At the r²SCAN level, LiCmP4O12 in C2/c, monoclinic shows a unit cell volume of 913.7 Å³ and a number of atoms in the cell of 72. According to r²SCAN, intermetallic MgPd5Bi in P4/mmm, tetragonal has a unit cell volume of 122.1 Å³ and a number of formula units Z of 1. According to LDA, Te in Cmmm, orthorhombic has a unit cell volume (2 atoms) of 62.75 Å³ and a volume per atom of 31.37 Å³. According to r²SCAN, Nb3Re3Si2B in Fmmm has a unit cell volume (72 atoms) of 1005 Å³. According to PBEsol, half-Heusler ScNiSb has a unit cell volume (12 atoms) of 219.9 Å³. At the MACE-MPA-0 (machine-learned potential) level, intermetallic Y5TiZn6 in Immm, orthorhombic shows a unit cell volume (Z = 2) of 518.2 Å³ and a volume per atom of 21.59 Å³. At the PET-MAD-S 1.6 (machine-learned potential) level, MgLi2SiS2Se2 in C2, monoclinic shows a unit cell volume of 345.6 Å³ and a number of formula units Z of 2. At the PBEsol level, TiIrSi (titanium iridium silicide) in Pnma, orthorhombic shows a unit cell volume of 171.5 Å³, a number of formula units Z of 4 and a volume per atom of 14.30 Å³. According to PET-OMAD-S (machine-learned potential), Ga3AlPN2As in Pm, monoclinic has a unit cell volume (8 atoms) of 124.8 Å³ and a volume per atom of 15.60 Å³. At the r²SCAN level, ZrPt6Sn in Fm-3m shows a unit cell volume (32 atoms) of 521.6 Å³. At the r²SCAN level, intermetallic CoIr in C2/m, monoclinic shows a unit cell volume of 102.4 Å³ and a number of atoms in the cell of 8. According to rev-vdW-DF2, AsTeCl in P6_3mc, hexagonal has a unit cell volume of 162.1 Å³ and a number of atoms in the cell of 6. According to PBEsol, AgAsO3 in C2/m, monoclinic has a unit cell volume of 243.0 Å³ and a number of atoms in the cell of 20. At the LDA level, AlBN2 in P-62m shows a unit cell volume of 127.7 Å³, a number of atoms in the cell of 12 and a volume per atom of 10.64 Å³. According to MACE-MPA-0 (machine-learned potential), LaMn2Si2 (lanthanum manganese silicide) in I4/mmm, tetragonal has a unit cell volume of 173.8 Å³ and a number of formula units Z of 2. According to HSE06, CrTa4NbB6 (chromium tantalum niobium boride) in P2/m, monoclinic has a unit cell volume of 137.4 Å³ and a number of atoms in the cell of 12. According to HISS, CsYIn2Br6 (cesium yttrium indium bromide) in R3, rhombohedral has a unit cell volume (hexagonal axes) of 1259 Å³, a number of formula units Z of 3 and a volume per atom of 41.96 Å³. According to rev-vdW-DF2, WO2Cl2 in Pmc2_1, orthorhombic has a unit cell volume of 237.3 Å³ and a number of formula units Z of 2. According to SOGGA, intermetallic MgLa2 in P4/mmm, tetragonal has a unit cell volume of 185.8 Å³ and a number of formula units Z of 2. According to SG4, Mg2PbHg4Se7 (magnesium lead mercury selenide) in R3m, rhombohedral has a unit cell volume (hexagonal axes) of 1232 Å³ and a number of atoms in the cell of 42. According to SevenNet-l3i5 (machine-learned potential), intermetallic Zr2Ni in I4/mcm, tetragonal has a unit cell volume (Z = 4) of 222.4 Å³. According to LDA, Y4BiAsO4 in Cmmm has a unit cell volume of 364.0 Å³ and a number of atoms in the cell of 20. At the r²SCAN level, CaFe2AsN in Cmcm, orthorhombic shows a unit cell volume of 287.6 Å³, a number of atoms in the cell of 20 and a volume per atom of 14.38 Å³. At the rev-vdW-DF2 level, GeSc4Te7 in P-3m1, trigonal shows a unit cell volume of 350.1 Å³ and a number of formula units Z of 1.